PtTe in P42/mmc / SevenNet-0 (machine-learned potential) (remark: doubtful: it relaxed to a cell whose proportions differ from the given one's by over 8%) / cell volume V: 106.4 Å³ / number of atoms in the cell: 4 / volume per atom: 26.60 Å³
Sr₂AsI in R-3m / PET-OMat-S (machine-learned potential) / cell volume V (hexagonal axes): 441.7 Å³ / number of formula units Z: 3 / volume per atom: 36.81 Å³
La₂NiRhO₆ in C2/m / r2SCAN+U / cell volume V: 244.6 Å³ / number of atoms in the cell: 20
Ba₂MgS₂Cl₂ in I4/mmm / PBEsol+D3(BJ) / cell volume V (Z = 2): 365.1 Å³
niobium phosphide (NbP) in P-6m2 / optB88-vdW / cell volume V (2 atoms): 32.70 Å³
delta-gallium selenide / PBE+D3(BJ) / cell volume V (Z = 8): 391.0 Å³
MgO in Fm-3m / PET-MAD-S 1.6+D3(BJ) (machine-learned potential) / cell volume V (Z = 4): 73.11 Å³
SrSbO2Cl in Cmmm / r2SCAN+rVV10 / cell volume V (Z = 4): 385.8 Å³